Computed values

* Fe3N2 (space group Pbcm): r2SCAN density 6.13 g cm⁻³
* ZrMnAs (space group Pnma, #62): r2SCAN average volume per atom 16.6 Å^3/atom
* Mn2SnS4 (space group Cmmm): r2SCAN S 3p-band center vs. VBM (occupied states) -3.00 eV
* InNiSn (space group P4₂/mmc, #131): PET-OMat-S (machine-learned potential) frequency of the lowest Γ-point optical mode (negative values denote imaginary frequencies) 23.95 cm-1
* Ti₂PdSi₂ (space group P4/mbm, #127), neutral v_Ti, 30-atom host supercell: r2SCAN density of electronic states g(E) within roughly 0.4 eV on either side of the Fermi level 0.565 states/eV per atom
* Y₃MgIr₂PdZn₂ (space group Amm2, #38): r2SCAN DOS at the Fermi level (SOC included) 0.60 per eV per atom
* SrAgAl2Si (space group Imm2), (010) surface, 4.4 Å film: vdW-DF-C09 density of electronic states g(E) within roughly 0.2 eV on either side of the Fermi level 0.234 states/eV per atom
* 2H-molybdenum ditelluride (space group P6₃/mmc, #194): r2SCAN+rVV10 electron effective mass m* 0.56 m_e
* hexagonal GaN(112̄0)/TiO₂(101) [I4₁/amd] interface, fit 2: r2SCAN+rVV10 ideal work of separation 0.875 J/m2, shortest distance across the interface 1.92 Å, interface dipole (ID) 0.187 eV
* La₂Rh₃PdP₄ (space group P4̄m2, #115): r2SCAN Pd 4d orbital occupancy per atom 9.2, normalized first moment of the occupied Pd 4d projected density of states about EF -3.67 eV, P 3p orbital occupancy per atom 3.5, normalized first moment of the occupied P 3p projected density of states about EF -4.26 eV
* FeV₂Se₄ (space group Cm, #8): HSE06 calculated band gap 0.52 eV
* BaCaRu₃O₁₀ (space group Cm, #8): r2SCAN (remark: doubtful) net magnetic moment μ 0.14 μ_B/atom
* ScHfPd₃ (space group C2/m, #12): r2SCAN calculated band gap 0.00 eV
* tetragonal AlInP₂(112) [zincblende (110)]/cubic AlAs(110) interface: r2SCAN+rVV10 work of separation W_sep 2.00 J/m2, minimum film–substrate interatomic distance 2.36 Å, interfacial dipole step Δ_dip 0.00 eV
* Zr₂NiZn₁₆ (space group R3m, #160): r2SCAN lightness (L*) 76, colour parameter a* 3, b* 0.00, CIELAB chroma 3
* CeZr₂GeO₈ (space group I4̄2m, #121): r2SCAN shifted to the HSE06 gap refractive index in the long-wavelength limit 2.16, high-frequency dielectric constant 4.65, optical constant n at 589 nm 2.23, static electronic birefringence 0.045, Δn at 589 nm 0.041, V-number 19